Computed values

compound	space group	functional	result
Sr6As3O2	I4/mmm	r²SCAN+rVV10	minimum Sr–O interatomic distance 2.39 Å; minimum Sr–As interatomic distance 3.18 Å
Nb4AuC3	P63/mmc	DFT-r2SCAN	minimum Nb–C interatomic distance 2.16 Å; minimum Nb–Au interatomic distance 2.93 Å
CaMgZn17	R3m	DFT-r2SCAN	smallest zinc–zinc separation d_min 2.54 Å; minimum Mg–Zn interatomic distance 3.04 Å; minimum Ca–Zn interatomic distance 3.14 Å
C15H12BrNO2S	P-1	r²SCAN+rVV10	minimum C–H interatomic distance 1.08 Å; minimum C–O interatomic distance 1.21 Å; minimum C–N interatomic distance 1.30 Å; smallest carbon–carbon separation d_min 1.37 Å; minimum C–S interatomic distance 1.72 Å; minimum C–Br interatomic distance 1.90 Å
BaMgAs2	I4/mmm	r²SCAN+rVV10	minimum Mg–As interatomic distance 2.65 Å; smallest arsenic–arsenic separation d_min 2.99 Å; minimum Ba–As interatomic distance 3.36 Å
NpVF6	Fm-3m	r²SCAN+U	minimum V–F interatomic distance 2.05 Å; minimum Np–F interatomic distance 2.19 Å
La4CoAg3	P4/mmm	DFT-r2SCAN	minimum La–Co interatomic distance 3.13 Å; minimum La–Ag interatomic distance 3.28 Å
Cr3FeAs4	P2/m	DFT-r2SCAN	minimum Cr–As interatomic distance 2.55 Å; minimum Fe–As interatomic distance 2.55 Å
MgRuB	Fddd	DFT-r2SCAN	minimum Ru–B interatomic distance 2.13 Å; minimum Mg–B interatomic distance 2.43 Å
SrMg3Ni	Pm-3m	DFT-r2SCAN	minimum Mg–Ni interatomic distance 2.49 Å; minimum Sr–Mg interatomic distance 3.52 Å
La3PdZn	C2/m	DFT-r2SCAN	smallest zinc–zinc separation d_min 2.46 Å; smallest palladium–palladium separation d_min 3.00 Å; minimum La–Pd interatomic distance 3.01 Å; smallest lanthanum–lanthanum separation d_min 3.11 Å
Y5Se6	C2/m	r²SCAN+rVV10	minimum Y–Se interatomic distance 2.84 Å
Ca2AgZn4Al3	P-4m2	DFT-r2SCAN	minimum Zn–Al interatomic distance 2.50 Å; minimum Ag–Zn interatomic distance 2.62 Å; minimum Ca–Zn interatomic distance 3.21 Å
SrMg4Pd	Pmma	DFT-r2SCAN	minimum Mg–Pd interatomic distance 2.66 Å; minimum Sr–Pd interatomic distance 3.16 Å
MnFe6B2	Immm	DFT-r2SCAN	smallest boron–boron separation d_min 1.77 Å; minimum Fe–B interatomic distance 2.12 Å; minimum Mn–Fe interatomic distance 2.40 Å
Ba2SrNpS6	P21/c	r²SCAN+rVV10	minimum Np–S interatomic distance 2.53 Å; minimum Sr–S interatomic distance 2.87 Å; minimum Ba–S interatomic distance 3.13 Å